DFT results

Ag<sub>3</sub>Cu<sub>2</sub> (P4/mmm); EAM (force field); volume of the conventional unit cell: 149.3 Å³; number of formula units Z: 2
RuFe (Pm-3m); SCAN (remark: doubtful); volume of the conventional unit cell: 25.59 Å³; number of formula units Z: 1
KAcO<sub>2</sub> (R-3m); r²SCAN; volume of the conventional unit cell (hexagonal axes): 241.9 Å³; number of atoms in the cell: 12
stibnite Sb2S3 (Pnma); r²SCAN+D3(BJ); volume of the conventional unit cell (Z = 4): 492.2 Å³
CuSiN₂ (#187); PBE+D3(BJ); volume of the conventional unit cell (4 atoms): 43.07 Å³
Ge<sub>2</sub>SnTe<sub>4</sub> (C2/m); PBEsol; volume of the conventional unit cell (Z = 2): 406.0 Å³; volume per atom: 29.00 Å³
CrRh<sub>2</sub>O<sub>4</sub> (I4<sub>1</sub>/amd); r²SCAN+U; volume of the conventional unit cell: 308.8 Å³; number of formula units Z: 4
Ti<sub>2</sub>MoSn (Cmcm); PBEsol; volume of the conventional unit cell (Z = 4): 267.5 Å³
Zn3Al3SbAs2Se3 (Cm); LDA; volume of the conventional unit cell (24 atoms): 552.6 Å³
Ag<sub>4</sub>Fe<sub>2</sub>InAlO<sub>8</sub> (C2/m); r²SCAN; volume of the conventional unit cell: 403.5 Å³; number of atoms in the cell: 32
Zr<sub>2</sub>TiS<sub>3</sub>H<sub>3</sub>I<sub>3</sub> (Cm); optPBE-vdW; volume of the conventional unit cell (Z = 2): 473.0 Å³
Ge<sub>5</sub>S<sub>2</sub>SeTe<sub>2</sub> (R-3m); r²SCAN; volume of the conventional unit cell (hexagonal axes): 684.1 Å³; number of formula units Z: 3
Sr<sub>6</sub>S<sub>5</sub>Se (C2/m); r²SCAN; volume of the conventional unit cell (Z = 2): 674.9 Å³; volume per atom: 28.12 Å³
TaMn2Al (Fm-3m); PBEsol; volume of the conventional unit cell (16 atoms): 208.3 Å³; volume per atom: 13.02 Å³
La<sub>2</sub>Y<sub>2</sub>Rh<sub>3</sub> (I2<sub>1</sub>3); r²SCAN; volume of the conventional unit cell: 680.4 Å³; number of formula units Z: 4; volume per atom: 24.30 Å³
Zr<sub>2</sub>N (P4<sub>2</sub>/mnm); PBEsol; volume of the conventional unit cell (6 atoms): 94.38 Å³